r2SCAN meta-GGA predicts that Li2LaPrO2Te2 [P4mm] (remark: 4f levels left out) has an E_above_hull of 3 meV per atom, a D_calc of 5.61 g/cm³ and a formation enthalpy with spin-orbit coupling of -2.447 eV per atom.